According to r²SCAN, TiCu3 (Pmmn, no. 59) has an electrical resistivity along the a axis at 300 K of 34 μΩ cm, a 300 K resistivity in the b direction of 19 μΩ cm and an electrical resistivity along the c axis at 300 K of 42 μΩ cm.
At the HSE06 level, the 2p3/2 core orbital of potassium in KAs4O6Br (P6/mmm, no. 191) shows a binding energy with respect to the top of the valence band of 290.70 eV.
At the r2SCAN+rVV10 level, Ca8Sb5As (I-4, no. 82) shows a Ca 3d partial density of states at the Fermi level per eV per Ca atom of 0.28, a Sb 5s partial density of states at the Fermi level per eV per Sb atom of 0.007, a Sb 5p partial density of states at the Fermi level per eV per Sb atom of 1.25, an As 4s partial density of states at the Fermi level per eV per As atom of 0.005 and an As 4p partial density of states at the Fermi level per eV per As atom of 0.54.
At the r2SCAN+rVV10 level, KTlHg2Cl8 (P-1, no. 2) shows an occupied Hg 5d band center relative to the valence band maximum of -5.35 eV, an electron occupation of the 3p subshell per chlorine atom of 5.5 and an occupied Cl 3p band center relative to the valence band maximum of -1.42 eV.
According to r²SCAN, Ca3Pt2P3 (Cmcm, no. 63) has a G-modulus of 47 GPa and a Young modulus of 118 GPa.
At the r²SCAN level, CaAgVO4 (P21/m, no. 11) shows a density of states effective mass for electrons of 5.1 m₀, a conduction band effective density of states N_c at 300 K of 2.9e+20 cm^-3, an energy separation between the two lowest conduction bands of 0.00 eV, an effective mass of holes of 5.3 m₀, a valence-band density-of-states effective mass of 8.6 m₀ and a VB effective density of states at 300 K of 6.4e+20 cm^-3.
At the r²SCAN level, a carbon monovacancy (V_C) in 3C-SiC shows a transition level ε(2+/+) measured from the VBM of 1.30 eV and a transition level ε(+/0) measured from the VBM of 1.52 eV.
At the r²SCAN level, LaCu4Al6 (P-6m2, no. 187) shows a minimum swap energy ΔE_swap over pairs of unlike atoms of 0.47 eV.
According to r²SCAN, NbVNi6 (Pmm2, no. 25) has an electric field gradient V_zz at Nb of 3.22 ×10²¹ V/m², a Nb quadrupolar asymmetry parameter η_Q of 0.07, a magnitude of C_Q(Nb) of 24.9 MHz, a highest ν_NQR(Nb) of 4.15 MHz, an electric field gradient V_zz at V of 2.04 ×10²¹ V/m² and a V quadrupolar asymmetry parameter η_Q of 0.36.
At the LDA level, CdHg2Te3 (Cmc21, no. 36) shows a minimum optical phonon frequency ω_min at the Γ point (imaginary modes negative) of 21.45 cm^-1.
At the r²SCAN level, Sr2MgPd4Sn3 (P-4m2, no. 115) shows an average volume of strontium atoms by Bader partitioning of 19.7 Å³, an average volume of magnesium atoms by Bader partitioning of 7.6 Å³, an average volume of palladium atoms by Bader partitioning of 26.8 Å³ and an average volume of tin atoms by Bader partitioning of 25.2 Å³.
At the HSE06+D3(BJ) level, NbMo3Se7Te (P3m1, no. 156) (biaxial ε_∥ = +1%, (0001) plane) (remark: doubtful: the average over energy may be far from the value at the Fermi level itself, and can even change the other way) shows a DOS near E_F (about ±0.4 eV) of 0.190 states/eV per atom.
At the r²SCAN level, ScTiS3 (C2/m) shows a formation energy per atom of -1.85 eV per atom.
According to r²SCAN, Sr3InRhO6 (R-3c, no. 167) (calculated at 600 K) has a cubic anharmonic force as a percentage of the harmonic force at classical thermal displacements of 21, a percentage contribution of four-phonon processes to the scattering of heat-carrying phonons of 8 and a coherence contribution to lattice thermal conductivity in percent of 19.
At the r2SCAN+rVV10 level, AlAs(110) deposited on V2MoO8(010) shows a shortest interatomic distance across the interface of 1.79 angstrom.
According to r2SCAN+U, LaMnAl11O19 (P63mc, no. 186) has a mean atomic volume of 9.4 Å^3/atom.